Calculations on Y2FeC2 (C2/m) (no spin) with DFT (LDA) (remark: doubtful: it includes the strain energy of another functional's geometry) yield a relative energy vs. the run started from ferromagnetic order of 14.12 meV per Fe atom.
With DFT (LDA), we obtain for ZrTa2Fe3 (P4/mmm) (no spin) (remark: doubtful: it includes the strain energy of another functional's geometry) a relative energy vs. the run started from ferromagnetic order of -33.14 meV per Fe atom.